DFT-PBEsol gives ULa3As4 (space group Pm-3m, no. 221) a formation enthalpy of -1.2 eV per atom.
DFT-r2SCAN gives an amorphous La0.7Zn0.3O1.16N0.13/gallium nitride stack (remark: a learned potential made the glass) a density of the insulating layer of 5.847 g/cm3 and an electronic dielectric constant of the gate insulator of 4.362.
MACE-MPA-0 (machine-learned potential) predicts that MnCu2SiS3Se (space group Cm, no. 8) has a bulk modulus of 73 GPa.
r²SCAN+U gives ZnMg30CuO32 (space group P4/mmm, no. 123) a net magnetization of 0.020 T.
CHGNet 0.3.0 (machine-learned potential) predicts that TaFeF6 (space group Fm-3m, no. 225) (-2% uniaxial strain along [001]) has a total energy per atom referenced to zero strain of 1.881 meV atom⁻¹ and an applied uniaxial stress (σ > 0 for tension) of -1.972 GPa.
DFT-r2SCAN predicts that LaPdGa11 (space group C2/m) has an average volume per atom of 18 Å³/atom.
DFT-r2SCAN predicts that Rb2SrAs2O7 (space group C2/c) has an energy separation ΔE to the next valence band of 0.00 eV.
DFT-PBEsol gives BiY2SbSe6 (space group Pm, no. 6) (on the lattice of Y2BiSbS6) (remark: doubtful) a static ε_r of 32.
r²SCAN+rVV10 with HSE06 band edges gives monolayer α-In2Se3 (octahedral In down) on Sn(100) (remark: this method failed a lab check: a barrier's change between two contacts, against spectra) an n-type Schottky barrier of -0.45 eV and a p-type Schottky barrier of 1.988 eV.
DFT-r2SCAN gives a SnZrSe4(015) slab (space group Imm2, no. 44) a surface energy of 0.1 J/m².
r²SCAN+rVV10 predicts that Tl3BSe3 (space group P21/m) has an elastic stiffness constant C44 of 6.9 GPa, an elastic stiffness constant C55 of 6.2 GPa, an elastic stiffness constant C66 of 9.0 GPa, an elastic stiffness constant C15 of 0.6 GPa, an elastic stiffness constant C25 of 2.0 GPa and an elastic stiffness constant C35 of -2.1 GPa.
r²SCAN with HSE06 band edges gives a vacant tellurium site in Nb3Sb2Te5 (space group I-43m, no. 217) (site 8c at 0.34 0.34 0.34) a number of unpaired electrons (q = +2) of 0.00, a number of unpaired electrons (q = +1) of 1, a number of unpaired electrons (q = 0) of 0.00, a number of unpaired electrons (q = -1) of 1, a number of unpaired electrons (q = -2) of 0.00 and a number of unpaired electrons (q = -3) of 1.
DFT-r2SCAN gives Rh21B6Sn2 (space group Fm-3m) a formation enthalpy of -0.3 eV per atom.
DFT-r2SCAN predicts that Sc6As5Te (space group C2/m, no. 12) has an average volume per atom of 21 Å³/atom.
DFT-HSE06 gives a BiCaS2F(112) slab (space group P4/nmm, no. 129) (CaS-terminated, with Bi beneath, from the bulk band edges) a surface electron affinity χ of 3.7 eV.
r²SCAN+U+rVV10 gives CoCdBr4 (space group C2221, no. 20) a formation enthalpy of -0.8 eV per atom.